Computed values

crystal; symmetry; theory; remark; result
SrNi2Zn3; P6/mmm; DFT (PBEsol); -; "wavenumber of the lowest-lying optical phonon at the Brillouin zone centre (negative if imaginary) 96.94 cm-1; phonon-induced electrical resistivity parallel to the basal plane at room temperature 19.35 μΩ-cm; c-axis resistivity due to electron-phonon scattering at room temperature 8.562 μΩ-cm; electron-phonon coupling strength λ 0.348; average distance an electron travels between collisions at room temperature 8.001 nm"
KLa4Te5; Immm; r2SCAN+rVV10; -; enthalpy of formation -1.79 eV atom⁻¹
a-Zr0.8Ge0.2O2–4H-SiC interface; -; DFT (r2SCAN); a learned potential made the glass; "dielectric film density 4.870 g/cm³; optical permittivity of the dielectric 4.047"
Fm-3m Ni(111)/P-3m1 BaMg2P2(10-11) stack; -; r2SCAN+rVV10; -; "shortest interfacial contact distance 2.32 Å; interface dipole (ID) 2.54 eV"